CV2 (space group P-3m1, no. 164), +3% axial strain in the [0001] direction / PET-OMat-S (machine-learned potential) / lowest optical phonon at the zone centre (negative if imaginary): 222.6 cm⁻¹
ScZrRh2 (space group Fm-3m, no. 225) / hybrid DFT (HSE06) / lowest optical phonon at the zone centre (negative if imaginary): 113.9 cm⁻¹
BaMgZnGa2 (space group I-4m2, no. 119), +2% axial strain in the [110] direction / DFT (r2SCAN) / lowest optical phonon at the zone centre (negative if imaginary): 83.98 cm⁻¹
Li2CaTiO4 (space group I-42m, no. 121) / MACE-MPA-0 (machine-learned potential) / lowest optical phonon at the zone centre (negative if imaginary): 147.3 cm⁻¹